Simulation summary

| Crystal | Symmetry | Theory | Cell volume V [Å³] | Number of atoms in the cell |
|---|---|---|---|---|
| La-Pd-Cd-Cu compound LaPdCdCu | F-43m, #216 | SevenNet-0 (machine-learned potential) | 339.6 | 16 |